With r2SCAN meta-GGA, we obtain for hexagonal ScNi3 [P6_3/mmc, #194] a unit cell volume of 100.5 Å³, a number of formula units Z of 2 and a volume per atom of 12.56 Å³.
Calculations on tetragonal Mn4Al3GaGe4 [I4mm, #107] with PET-OMat-S (machine-learned potential) yield a cell volume (24 atoms) of 358.4 Å³.
Calculations on orthorhombic Gd4P3Sb [Cmmm, #65] with r2SCAN meta-GGA yield a unit cell volume (16 atoms) of 405.9 Å³ and a volume per atom of 25.37 Å³.
Calculations on CaHg2TiF6 [Fm-3m] with r²SCAN+rVV10 yield a volume of the conventional unit cell (Z = 4) of 630.4 Å³.
Calculations on trigonal BaIrSiO6 [P312, #149] with MACE-MPA-0 (machine-learned potential) yield a unit cell volume of 129.6 Å³ and a number of formula units Z of 1.
With DFT (PBEsol), we obtain for rhombohedral Mn3Mg2STe4 [R3m, #160] (remark: not the ground state) a unit cell volume (hexagonal axes) of 878.9 Å³ and a number of atoms in the cell of 30.
Calculations on wurtzite cadmium selenide [P6_3mc, #186] with optB88-vdW yield a volume of the unit cell (4 atoms) of 120.0 Å³ and a volume per atom of 29.99 Å³.
Calculations on Sr3CaSb8 [Cm] with r2SCAN meta-GGA yield a volume of the unit cell of 764.6 Å³, a number of formula units Z of 2 and a volume per atom of 31.86 Å³.
With DFT (PBE), we obtain for CaZrBi2 [R-3m] a unit cell volume (hexagonal axes, Z = 3) of 361.9 Å³.
With r2SCAN meta-GGA, we obtain for monoclinic Ni13In9 [C2/m, #12] a unit-cell volume of 637.6 Å³, a number of atoms in the cell of 44 and a volume per atom of 14.49 Å³.
Calculations on Ti6CO2 [Pnnm] with MACE-MPA-0 (machine-learned potential) yield a volume of the unit cell of 222.4 Å³, a number of formula units Z of 2 and a volume per atom of 12.35 Å³.
With r2SCAN meta-GGA, we obtain for cubic LaPd3O4 [Pm-3n, #223] a unit cell volume of 206.9 Å³ and a number of atoms in the cell of 16.